Computed values

With r2SCAN meta-GGA, we obtain for MgZn2O3 in Cc an elastic shear modulus of 43.9 GPa, a modulus of elasticity in tension of 119 GPa, a Poisson's coefficient ν of 0.36, a volumetric mass density of 4.76 g cm⁻³, a bulk modulus under hydrostatic loading of 141 GPa and a universal anisotropy factor A_U of 2.2. With r2SCAN+rVV10, we obtain for Re₂PdO₈ in P-3, no. 147 a Pugh's ratio B/G of 1.61, a longitudinal speed of sound of 2.55 km s⁻¹, a transverse sound velocity of 1.49 km s⁻¹, an average elastic wave velocity v_m of 1.65 km s⁻¹, a Θ_D of 195 K and an amorphous limit of the lattice thermal conductivity of 0.49 W/mK. Calculations on Cu₂Pt₃Ca in P6/mmm, no. 191 with r2SCAN meta-GGA yield a ΔE_f of -0.56 eV per atom. With r2SCAN meta-GGA, we obtain for OsNi₃La₂Si₄ in P-4m2, no. 115 an Im ε_inter at ħω = 3 eV of 11 and an Im ε_inter at ħω = 5 eV of 10. Calculations on GaIn₅As₂P₄ in C2, no. 5 with PET-OMAD-S (machine-learned potential) yield a Voigt–Reuss–Hill shear modulus of 30.44 GPa, a polycrystalline Young's modulus (Hill) of 78.54 GPa, a VRH Poisson's ratio of 0.290, a H_V (empirical estimate) of 4.596 GPa, a polycrystalline P-wave velocity of 4.534 km s⁻¹ and a v_t (polycrystal) of 2.465 km s⁻¹. With r2SCAN meta-GGA, we obtain for a random alloy of Gd0.875Y0.125TaO4 in C2/c a mixing energy of 0.3 meV atom⁻¹, a mixing enthalpy interaction parameter of 0.018 eV per shared site, a volumetric mass density of 8.65 g cm⁻³ and a unit-cell volume increase over the Vegard value of 0.0 %. Calculations on BaCu₂O₂(101) on MgO(100) with r2SCAN+rVV10 yield a W_sep of 0.59 J m⁻², a shortest film–substrate distance of 2.07 Å and an interface dipole of -1.38 eV. Calculations on VZr₂Te₆ in C2/m, no. 12 with r2SCAN+D3(BJ) (remark: doubtful: it includes the strain energy of another functional's geometry) yield a ΔE_f of -0.82 eV per atom.